With r²SCAN + spin-orbit coupling, we obtain for CB electrons in tricalcium tungstate in P2₁/c a maximum S²σ/τ at 300 K for abs(S) ≥ 100 μV/K of 9.3 ×10¹⁰ W/(m K² s).

Calculations on CB electrons in Ga1 Nb2 Rh2 Sb1 in I4̄2d with HSE06 + spin-orbit coupling yield a maximum PF/τ at 300 K of 7.4 ×10¹⁰ W/(m K² s), a maximum PF/τ at 600 K of 19 ×10¹⁰ W/(m K² s) and a maximum PF/τ at 900 K of 30 ×10¹⁰ W/(m K² s).

Calculations on electrons in Mg3ZnSe4 in P-43m with r²SCAN + spin-orbit coupling yield a maximum PF/τ at 300 K of 1.8 ×10¹⁰ W/(m K² s), a maximum PF/τ at 600 K of 4.9 ×10¹⁰ W/(m K² s) and a maximum PF/τ at 900 K of 10 ×10¹⁰ W/(m K² s).

Calculations on CB electrons in Ba2 S2 Sn1 Te2 in P2₁/m with r²SCAN + spin-orbit coupling (remark: The undoped crystal's own electrons and holes change the coefficient by 10 μV/K or more up to 10¹⁸ per cm³ at 900 K, and the second set's often at heavier doping and lower temperature too. Those values hang on the gap, and on giving electrons and holes the same relaxation time. r2SCAN usually makes a gap too narrow. HSE06 gives these bands a gap of 1.30 eV) yield a maximum S²σ/τ at 300 K for abs(S) ≥ 100 μV/K of 5.0 ×10¹⁰ W/(m K² s), a maximum S²σ/τ at 600 K for abs(S) ≥ 100 μV/K of 17 ×10¹⁰ W/(m K² s) and a maximum S²σ/τ at 900 K for abs(S) ≥ 100 μV/K of 37 ×10¹⁰ W/(m K² s).